DFT results

r2SCAN + spin-orbit coupling gives Mn5Co6Sb in Immm, No. 71 a spin part of the magnetisation of 1.77 T. r²SCAN predicts that Sr4Pt3Ga in Pmm2, No. 25 has a C44 of 20.6 GPa, a C55 of 25.0 GPa and a C66 of 24.5 GPa. PBE0 predicts that C3H5N9 in P-1, No. 2 has a calculated band-gap energy of 5.4 eV. r2SCAN+D3(BJ) predicts that ordered GaTe0.125Se0.5S0.375 in P3m1, No. 156 has a calculated maximum bandgap in the neighbourhood of the Fermi energy of 0.716 eV and a calculated occupied-unoccupied gap of 0.716 eV. r2SCAN with hybrid band edges gives a B0.9Ba0.1O1.24N0.14/Ga2AsSb stack (remark: a learned potential made the glass; this method failed its lab check) a conduction band offset ΔE_c (positive if lower in Ga2AsSb) of 3.363 eV and a valence band offset ΔE_v (positive if lower in B0.9Ba0.1O1.24N0.14) of 4.351 eV. r²SCAN gives RbPaNpO6 in Imma a Rb 4p electron count per atom (filled states) of 6.0, a normalized first moment of the occupied Rb 4p projected density of states about the VBM of -10.21 eV, a Pa 6d electron count per atom (filled states) of 1.5, a normalized first moment of the occupied Pa 6d projected density of states about the VBM of -3.36 eV, a Pa 5f electron count per atom (filled states) of 1.5 and a normalized first moment of the occupied Pa 5f projected density of states about the VBM of -2.10 eV. r2SCAN+U predicts that SrNi(PO4)2 in C2/m has a C46 of -14.2 GPa. r²SCAN gives HfZrTiNi2Pd2As4 in Pm, No. 6 a hafnium 5d density of states at the Fermi energy per eV per hafnium atom of 0.21, a zirconium 4d density of states at the Fermi energy per eV per zirconium atom of 0.24, a titanium 3d density of states at the Fermi energy per eV per titanium atom of 0.42, a nickel 3d density of states at the Fermi energy per eV per nickel atom of 0.18, a palladium 4d density of states at the Fermi energy per eV per palladium atom of 0.078 and an arsenic 4s density of states at the Fermi energy per eV per arsenic atom of 0.005. HSE06 predicts that AlCrS3 in Pnma, No. 62 has a calculated direct gap E_g^dir of 3.07 eV. r2SCAN+U predicts that NiMnSc2O6 in P21/c has a thermal-conductivity-weighted median phonon mean free path Λ_50 at 300 K (Boltzmann transport, r2SCAN with Hubbard U) of 21.3 nm, a 4-phonon to total scattering rate ratio τ_4ph⁻¹/τ_tot⁻¹ for heat-carrying modes (phonon BTE, r2SCAN+U, 300 K) of 13.0 % and a ratio of polycrystalline (50 nm grains) to single-crystal lattice thermal conductivity at 300 K in r2SCAN+U of 67.3 %. r²SCAN predicts that Mg3Rh5B2 in P4/mbm has a CIE L* of 76, an a* value of 0.00, a color parameter b* of 1 and a chroma in the CIE L*a*b* colour space of 1. r2SCAN with HSE06 band edges gives V_O in β-B2O3 (site 4a: 0 0.25 0.93) (remark: further charges may be stable) a spectral width of the emission at T = 300 K (h⁺ capture, initial q = -1) of 1.16 eV. r²SCAN predicts that NaLi3Th2Se6 in C2/m has a m_e*[001] of 0.53 m_0, a conduction-band effective mass along b of 0.61 m_0 and an effective electron mass along a* of 15 m_0. r2SCAN+rVV10 shifted to the HSE06 gap gives Cs2OsCl6 in I4/mmm, No. 139 a refractive index at 589 nm (E ⊥ c) of 1.94 and a refractive index along the c axis at 589 nm of 1.87. r²SCAN gives Zr3TiZn8 in R3m an average net Bader charge per Zr atom of 1.15 e, an average net Bader charge per Ti atom of 0.98 e and an average net Bader charge per Zn atom of -0.55 e. r2SCAN+rVV10 predicts that Ru3(CO)6Cl6·8H2O in P-1 has a d_NN(H–O) of 0.96 angstrom, a d_NN(C–O) of 1.14 angstrom, a d_NN(Ru–C) of 1.88 angstrom, a d_NN(Ru–O) of 2.10 angstrom, a d_NN(H–Cl) of 2.17 angstrom and a d_NN(Ru–Cl) of 2.42 angstrom. r2SCAN+D3(BJ) gives β-GaSe in P6_3/mmc, No. 194 (-0.5% uniaxial deformation along [0001]) a photon energy at which the absorption coefficient reaches 10 μm⁻¹ of 3.135 eV, a spectral reflectance at 589 nm of 24.87 %, a refractive index at 589 nm of 2.988, an Im(ñ) at 589 nm of 0.049, a refractive index at 193 nm of 1.848 and an Im(ñ) at 193 nm of 2.025. In experiments on unstrained GaSe (phase not stated), the refractive index is 3 (at 514 nm). r2SCAN+rVV10 with dielectric-dependent hybrid r2SCAN band edges gives P-4m2 Ga2AsP(001) [zincblende (100)] on F-43m ZnSe(100), fit 2 (remark: not checked against measurements) a valence band offset ΔE_v (positive if lower in ZnSe) of 0.55 eV and a conduction band offset ΔE_c (positive if lower in ZnSe) of -0.35 eV. GGA-PBEsol gives NbVFe in P4/mmm, No. 123 (1/1 SL) a cell volume per atom of 14 Å³/atom. r2SCAN+rVV10 gives CoAl(110) on Sr-ended SrHfO3(010) (orthorhombic perovskite structure) (remark: this method failed a lab check: a work of adhesion's change between two substrates) an ideal work of separation (W_sep) of 0.980 J m⁻², a work of adhesion W_ad (at most 2γ_metal) of 0.979 J m⁻² and an equilibrium contact angle of 129 deg. r²SCAN gives ZrTi2Te in Cmcm, No. 63 a Ti–Ti nearest-neighbor distance of 2.82 angstrom, a d_NN(Ti–Te) of 2.85 angstrom and a d_NN(Zr–Te) of 2.92 angstrom. HSE06 predicts that S_Al in melt-quenched amorphous AlO (atomic ratio Al:O = 40:60) (arithmetic mean over sites) (remark: this method missed its lab check; a learned potential made the glass; often inside a band) has a vertical level position in the gap measured from E_V, charge change +2 to +3 of -1.05 eV and an E_CBM − ε_vert(+2→+3) of 6.52 eV. r2SCAN+rVV10 predicts that C24H28N2O6 in P-1 has a calculated direct gap E_g^dir of 2.78 eV. r²SCAN gives the Mg2Ni4C(101) surface in I4_1/amd, No. 141 (treated as non-magnetic) a surface energy of 1.7 J m⁻².